- GaPd14Sn (P4/mmm): r²SCAN distance to the convex hull 19 meV/atom, cohesion energy 4.22 eV atom⁻¹, electronic density of states at the Fermi level N(EF) 0.87 per eV per atom, bare Sommerfeld coefficient 33.0 mJ/(mol K²), mass per unit volume 11.52 g/cm³, DFT+SOC formation energy -0.248 eV atom⁻¹
- AuIn3Ni2 (Cmmm): PBEsol+DMFT Sommerfeld constant 8.424 mJ/(mol K²)